Calculated properties

We ran DFT-r2SCAN on tetragonal LiFeP (P4/nmm, tetragonal) and found that its solar-weighted absorptance of an optically thick sample is 56 %, its luminous transmittance of a 10 nm thick film is 29 % and its average imaginary part of the interband relative permittivity (800–2500 nm) is 13.

When holes in the valence band of tetragonal Mg2HgZn2Se5 (I-4m2, tetragonal) is calculated with r2SCAN+SOC, the highest power factor normalised by the relaxation time at room temperature is 8.3 ×10¹⁰ W/(m K² s), the highest power factor normalised by the relaxation time at 600 K is 20 ×10¹⁰ W/(m K² s) and the highest power factor normalised by the relaxation time at 900 K is 30 ×10¹⁰ W/(m K² s).

When TaVCrRu (P4mm) is calculated with DFT-r2SCAN, the interband ε2 at 0.5 eV is 65, the interband ε2 at 0.75 eV is 42, the interband ε2 at 1 eV is 43, the interband ε2 at 1.25 eV is 55, the interband ε2 at 1.5 eV is 54 and the interband ε2 at 2 eV is 31.

We ran r2SCAN+rVV10 on orthorhombic Ca4BiNTe (Cmcm, orthorhombic) and found that its bulk elastic modulus is 50 GPa.

When holes in the valence band of rhombohedral As2TeSe2 (R3m, rhombohedral) is calculated with HSE06+SOC, the S at carrier concentration 1e+18 cm⁻³ and T = 300 K is 552 μV K⁻¹, the S at carrier concentration 1e+19 cm⁻³ and T = 300 K is 356 μV K⁻¹, the S at carrier concentration 1e+20 cm⁻³ and T = 300 K is 178 μV K⁻¹ and the S at carrier concentration 1e+21 cm⁻³ and T = 300 K is 56 μV K⁻¹.

We ran r2SCAN+rVV10 on orthorhombic Fr2SnAs2 (Ibam, orthorhombic) and found that its distance to the convex hull is 0.0 meV/atom, its crystallographic density Dx is 5.83 g/cm^3 and its formation energy E_f calculated with spin–orbit coupling (SOC) is -0.551 eV per atom.

When Ba2AuGaN (P21/m) is calculated with r2SCAN+rVV10 (remark: metallic, and in good metals electrons carry most of the heat), the B/G is 2.58, the vl is 2.80 km s⁻¹, the transverse sound velocity is 1.41 km s⁻¹, the mean acoustic wave velocity is 1.58 km s⁻¹, the θ_Debye is 159 K and the κph,min is 0.35 W/mK.

We ran DFT-r2SCAN on BiScO2 (R-3m) and found that its crystallographic density Dx is 7.44 g/cm^3, its formation energy ΔEcp relative to the most competing phases is 137 meV/atom, its energy of cohesion is 5.54 eV per atom and its DOS at the Fermi level is 0.11 per eV per atom.

When Cs3MnCl6 (I4/mmm) is calculated with r2SCAN+U+rVV10, the distance to the convex hull is 77 meV/atom and the crystallographic density Dx is 3.18 g/cm^3.

We ran r2SCAN+rVV10 on Fr2RbPuCl6 (Fm-3m) and found that its distance to the convex hull is 30 meV/atom, its crystallographic density Dx is 4.33 g/cm^3 and its formation energy E_f calculated with spin–orbit coupling (SOC) is -2.370 eV per atom.

When La2Y3Au2 (C2/m) is calculated with DFT-r2SCAN, the worst-axis ρ0λ is 39.2 ×10⁻¹⁶ Ω m².

When a Zn–vacancy defect pair (Zn_Ga–V_Ga) in GaN (gallium mononitride) is calculated with DFT-r2SCAN (remark: Zn_Ga–v_Ga can rearrange into a lower defect), the (−/2−) double acceptor level above the valence band is 1.24 eV and the (2−/3−) triple acceptor level above the valence band is 1.72 eV.